First-principles data

We ran r2SCAN meta-GGA on Sr2CrN3 (P-1) (at 300 K) and found that its cubic force at classical thermal amplitudes (% of harmonic) is 14, its four-phonon percentage of the total scattering rate of heat-carrying phonons is 7 and its 100 × κ_C/(κ_P + κ_C) is 5.